Simulation summary

Q: What does r2SCAN give for intermetallic TiRu6Al5 (Cmmm)?
A: The shortest Ru–Al bond length is 2.57 Å and the shortest Ti–Ru bond length is 2.61 Å.

Task: estimate the r2SCAN result for Ce2PdS4 (Fdd2).
Answer: shortest Pd–S bond length 2.40 Å and shortest Ce–S bond length 2.77 Å

Q: What does r2SCAN give for the manganese iron phosphide MnFe6P4 (P-6m2)?
A: The shortest Fe–P bond length is 2.20 Å and the shortest Mn–P bond length is 2.61 Å.

Q: What does r2SCAN+rVV10 give for the thallium uranium titanium sulfide Tl3U3TiS8 (R-3m)?
A: The shortest Ti–S bond length is 2.59 Å, the shortest U–S bond length is 2.74 Å and the shortest Tl–S bond length is 3.18 Å.

Q: What does r2SCAN+U give for CeCmCl5 (P2_1/m)?
A: The nearest-neighbour distance d(Cm–Cl) is 2.79 Å and the shortest Ce–Cl bond length is 2.88 Å.

Q: What does r2SCAN+rVV10 give for the potassium chromium tantalum selenide K3Cr3TaSe8 (R-3m)?
A: The shortest Cr–Se bond length is 2.56 Å, the shortest Ta–Se bond length is 2.61 Å and the shortest K–Se bond length is 3.22 Å.

Q: What does r2SCAN give for Ce4Si3S12 (R3c)?
A: The shortest Si–S bond length is 2.11 Å and the shortest Ce–S bond length is 2.87 Å.

Q: What does r2SCAN give for the strontium palladium gallium antimonide Sr2Pd3GaSb4 (P-4m2)?
A: The shortest Pd–Sb bond length is 2.64 Å, the shortest Ga–Sb bond length is 2.76 Å and the shortest Sr–Sb bond length is 3.56 Å.

Task: estimate the r2SCAN result for La3NiPt2ZnSn2 (Amm2).
Answer: shortest Ni–Sn bond length 2.69 Å, shortest Ni–Zn bond length 2.71 Å, shortest Pt–Zn bond length 2.95 Å and shortest La–Pt bond length 3.04 Å

Task: estimate the r2SCAN result for LaIr2SnP (P4/nmm).
Answer: shortest Ir–P bond length 2.40 Å, shortest Ir–Sn bond length 2.63 Å and shortest La–P bond length 3.17 Å

Q: What does r2SCAN give for intermetallic LaScGa6 (P4/mmm)?
A: The smallest gallium–gallium separation d_min is 2.90 Å, the shortest Sc–Ga bond length is 2.90 Å and the shortest La–Ga bond length is 3.03 Å.

Q: What does r2SCAN+rVV10 give for C15H18O4S (P-1)?
A: The shortest C–H bond length is 1.08 Å, the shortest C–O bond length is 1.21 Å, the smallest carbon–carbon separation d_min is 1.36 Å and the shortest O–S bond length is 1.50 Å.

Q: What does r2SCAN+rVV10 give for La2FeCo (R3m)?
A: The shortest Fe–Co bond length is 2.33 Å, the shortest La–Co bond length is 3.03 Å and the shortest La–Fe bond length is 3.03 Å.

Q: What does r2SCAN give for K2Pd(OH)6 (R-3)?
A: The shortest O–H bond length is 0.98 Å, the shortest Pd–O bond length is 2.01 Å and the shortest K–O bond length is 2.75 Å.

Q: What does r2SCAN give for Ba9Ta2(N3)N9 (P-1)?
A: The smallest nitrogen–nitrogen separation d_min is 1.18 Å, the shortest Ta–N bond length is 1.93 Å and the shortest Ba–N bond length is 2.52 Å.

Q: What does r2SCAN give for TmRh3C (Pm-3m)?
A: The shortest Rh–C bond length is 2.06 Å and the shortest Tm–Rh bond length is 2.91 Å.